Simulation summary

r²SCAN+rVV10 run on Pb (space group Fm-3m) finished: cell volume V (4 atoms) = 121.8 Å³
r²SCAN run on AlSb (aluminium antimonide) finished: cell volume V = 235.5 Å³, number of formula units Z = 4
GGA-PBEsol run on YSc3O6 (space group Ia-3, no. 206) finished: cell volume = 993.6 Å³, number of atoms in the cell = 80
HSE run on LaNbO4 (lanthanum orthoniobate) (space group P21/c, no. 14) finished: unit cell volume (Z = 4) = 328.3 Å³
HSE run on Zn3Ga5 (space group R-3m, no. 166) finished: unit cell volume (hexagonal axes) = 416.5 Å³, number of atoms in the cell = 24, volume per atom = 17.35 Å³
r²SCAN run on MnS (manganese monosulfide) (space group P63/mmc, no. 194) finished: unit cell volume = 68.08 Å³, number of atoms in the cell = 4
PBE0 run on zircon-type gadolinium orthovanadate finished: conventional cell volume = 329.8 Å³, number of formula units Z = 4
r²SCAN run on Sc3P (space group Pnma) finished: unit cell volume = 330.2 Å³, number of formula units Z = 4, volume per atom = 20.64 Å³
GGA-PBEsol run on YRhO3 (space group Pnma, no. 62) finished: volume of the unit cell (20 atoms) = 223.4 Å³
PET-OMAD-S (machine-learned potential) run on hexagonal close-packed aluminium finished: conventional cell volume (2 atoms) = 32.57 Å³
AM05 run on Mg2BiS (space group R-3m, no. 166) finished: cell volume (hexagonal axes, 12 atoms) = 270.2 Å³, volume per atom = 22.52 Å³
MACE-MPA-0 (machine-learned potential) run on Mn3Pt (space group P-4m2, no. 115) (remark: doubtful) finished: cell volume = 53.91 Å³, number of atoms in the cell = 4
GGA-PBEsol run on Ru2Si (space group Pnma, no. 62) finished: cell volume = 154.4 Å³, number of formula units Z = 4, volume per atom = 12.87 Å³
SevenNet-l3i5 (machine-learned potential) run on Nb3Pd (space group Cmmm, no. 65) finished: unit cell volume (Z = 2) = 140.0 Å³
r²SCAN run on ilmenite-type magnesium metagermanate finished: unit cell volume (hexagonal axes, 30 atoms) = 290.9 Å³
GGA-PBEsol run on CuAlW2O8 (space group P2, no. 3) finished: unit cell volume = 124.2 Å³, number of formula units Z = 1
GGA-PBEsol run on CsPbBr2Cl (space group P4/mmm) finished: cell volume V = 194.7 Å³, number of atoms in the cell = 5
r²SCAN run on Be4B (tetraberyllium boride) (space group P4/nmm, no. 129) finished: volume of the conventional unit cell = 78.50 Å³, number of formula units Z = 2
GGA-PBEsol run on Rh5Pt (space group P4/mmm) finished: unit cell volume (Z = 1) = 82.54 Å³, volume per atom = 13.76 Å³
r²SCAN run on Mg3Al2P4 (space group P-42m, no. 111) finished: unit cell volume (9 atoms) = 190.1 Å³
revPBE run on MgCu2-type ZrW2 finished: cell volume V (24 atoms) = 453.2 Å³
r²SCAN run on Mg4Hg3In (space group Pmmm, no. 47) finished: volume of the unit cell = 167.7 Å³, number of atoms in the cell = 8
r²SCAN+rVV10 run on ordered AgGaTe0.5Se1.5 (space group C2, no. 5) finished: volume of the unit cell (16 atoms) = 413.0 Å³
HSE run on cubic Pt3Al finished: unit cell volume = 58.38 Å³, number of atoms in the cell = 4